According to r²SCAN, Ca₂Re₃O₁₂ [C2/c] has a conventional cell volume (Z = 4) of 967.6 Å³.
According to r²SCAN, CdZr₆N₄ [Cmcm] has a conventional cell volume (Z = 4) of 651.2 Å³.
According to rigid-ion Morse (force field), Ge₂SnSiO₈ [Pmmm] has a conventional cell volume of 116.9 Å³, a number of formula units Z of 1 and a volume per atom of 9.744 Å³.
According to r2SCAN+rVV10, CeInSiS₄ [P1̄] has a conventional cell volume (14 atoms) of 346.8 Å³.
According to r2SCAN+rVV10, RbCuTeS3 [Pbca] has a conventional cell volume (48 atoms) of 1200 Å³.
At the PET-OMAD-S (machine-learned potential) level, AlHfZn4 [P6/mmm] shows a conventional cell volume (Z = 1) of 92.67 Å³.
According to r²SCAN, Sc4BiTe3 [Cmmm] has a conventional cell volume (16 atoms) of 415.8 Å³.
According to BEEF-vdW, NiS₂ [P3̄m1] has a conventional cell volume (Z = 1) of 50.03 Å³.
At the OFR2 level, Nb₂Cr₃C₂ [C2/m] shows a conventional cell volume of 152.2 Å³ and a number of formula units Z of 2.
According to vdW-DF-cx, Zr₅CN₄ [P6̄m2] has a conventional cell volume (10 atoms) of 124.5 Å³.
At the r²SCAN level, V₂Al [Cmcm] shows a conventional cell volume of 166.0 Å³ and a number of atoms in the cell of 12.
According to PBE, SnSi2O6 [C2] has a conventional cell volume of 267.9 Å³ and a number of atoms in the cell of 18.
According to r²SCAN, LaInP2S6 [P21] has a conventional cell volume of 495.0 Å³, a number of formula units Z of 2 and a volume per atom of 24.75 Å³.
At the EAM (force field) level, Ta₅W₂ [C2/m] shows a conventional cell volume of 242.3 Å³ and a number of atoms in the cell of 14.
According to PBE, Sr₃WN₄ [P4̄2₁c] has a conventional cell volume of 283.8 Å³, a number of atoms in the cell of 16 and a volume per atom of 17.74 Å³.
At the LDA level, BaPdAgGa [R3m] shows a conventional cell volume (hexagonal axes, 12 atoms) of 279.3 Å³.
According to HISS, Fe₆PtNi₂ [P3̄m1] (remark: doubtful: it relaxed to a cell whose proportions differ from the given one's by over 8%) has a conventional cell volume of 115.9 Å³ and a number of formula units Z of 1.
According to PBEsol, Nb₄Mo₃Ni₂ [P3̄m1] has a conventional cell volume of 138.1 Å³, a number of formula units Z of 1 and a volume per atom of 15.34 Å³.
According to r2SCAN+rVV10, Ca₂EuI₆ [C2/m] has a conventional cell volume of 748.3 Å³, a number of atoms in the cell of 18 and a volume per atom of 41.57 Å³.
At the r2SCAN+U level, NaCoAsO₄ [R3̄] shows a conventional cell volume (hexagonal axes, 42 atoms) of 575.0 Å³.
According to PBEsol, K2HfWO6 [Fm-3m] has a conventional cell volume of 514.6 Å³ and a number of formula units Z of 4.
According to MACE-MPA-0 (machine-learned potential), SnZrSi2O8 [Pmmm] has a conventional cell volume (12 atoms) of 127.5 Å³.
According to HSE06, layered hexagonal MgMoN₂ has a conventional cell volume of 76.00 Å³ and a number of formula units Z of 2.
At the PBEsol level, Ag₂AlTe₃ [Cc] shows a conventional cell volume (24 atoms) of 717.1 Å³.
According to r2SCAN+D3(BJ), CdPSeS2 [C2/m] has a conventional cell volume (Z = 4) of 465.5 Å³.
At the r²SCAN level, RbScZr2O6 [P-31m] shows a conventional cell volume (10 atoms) of 184.0 Å³.
At the MACE-MPA-0 (machine-learned potential) level, TiOHCl [Pmm2] shows a conventional cell volume (Z = 1) of 51.25 Å³.
According to r²SCAN, CaBi₂ZrO₆ [R3̄] has a conventional cell volume (hexagonal axes) of 459.6 Å³ and a number of formula units Z of 3.
At the r²SCAN level, CaGa2Al2As4 [P-3m1] shows a conventional cell volume (Z = 1) of 206.2 Å³.
At the PBEsol level, Mo₃WCo₂Ni₈Cu₂ [I4/mmm] shows a conventional cell volume (32 atoms) of 373.9 Å³.
According to r²SCAN, Mg₄MnPt₁₅ [P4/mmm] has a conventional cell volume (Z = 1) of 302.2 Å³.
At the LDA level, PbGe [R3̄m] shows a conventional cell volume (hexagonal axes, Z = 6) of 311.8 Å³ and a volume per atom of 25.99 Å³.